Computed values

Q: What does DD-RSH-CAM give for NaNbWO6 in P-421m (-1% biaxial strain in the (001) plane)?
A: The calculated smallest direct gap is 4.981 eV.

Task: estimate the TASK result for a 2D sheet of PtS$_{2}$ (platinum disulfide) in No. 186 (4 layers).
Answer: calculated smallest direct gap 1.604 eV

Q: What does evGW@r²SCAN give for CsGaSe$_{2}$-mC16 in No. 15 (on the lattice of CsAlSe2)?
A: The calculated smallest direct gap is 4.769 eV.

Task: estimate the RS-DDH result for LiSnCl$_{3}$ (lithium tin trichloride) in No. 6.
Answer: calculated smallest direct gap 5.421 eV